Computed values

According to r2SCAN meta-GGA, the (001) surface of Sr5In3 (space group I4/mcm) (remark: on the Sr side of (001), next to In and Sr) has a final-state energy for N2 dissociation onto adjacent sites (r2SCAN) of -1.68 eV.